DFT results

According to r2SCAN+rVV10, Tl4TeIF [P21/m] has an E_f of -0.9 eV atom⁻¹.

According to r2SCAN+U, Sr2NiAsO6 [Fm-3m] has a max. NQR freq. (O) of 1.80 MHz.

At the r²SCAN level, HfTi2Bi [P4/mmm] shows a modulus of the titanium nuclear quadrupole coupling e²Qq/h of 13.1 MHz, a max. NQR freq. (Ti) of 2.80 MHz, an EFG Vzz (Bi) of 4.84 ×10²¹ V/m², a η of the EFG at Bi of 0.00, a modulus of the bismuth nuclear quadrupole coupling e²Qq/h of 49.4 MHz and a max. NQR freq. (Bi) of 8.23 MHz.

At the r²SCAN level, La3MgCo [C2/m] shows a first-neighbor distance r(La–Co) of 2.63 Å and a dNN(Mg–Mg) of 2.97 Å.

According to LDA, AgGa2PSe2 [I-4m2] has an E_f of -0.4 eV atom⁻¹.

According to r2SCAN+U, CuMnO3 [P-1] (at 300 K) has a median mean free path Λ of thermal energy carriers of 65 nm, a median velocity of the phonons responsible for heat conduction of 3.7 km s⁻¹ and a median τ of heat-carrying phonons of 14 ps.

At the r²SCAN level, CsSiBO4 [Pna21] shows an electron effective mass mn* (density of states) of 0.50 m₀, an effective conduction band density of states (300 K) of 8.9e+18 cm^-3, an energy separation to the next conduction band of 0.12 eV, a hole eff. mass of 3.8 m₀, a hole density-of-states effective mass of 7.2 m₀ and a valence band effective density of states Nv at 300 K of 4.9e+20 cm^-3.

At the MACE-MPA-0 (machine-learned potential) level, LaZnAsN [R3m] (remark: doubtful: it relaxed to a cell whose proportions differ from the given one's by over 8%) shows an average volume per atom of 21 Å³/atom.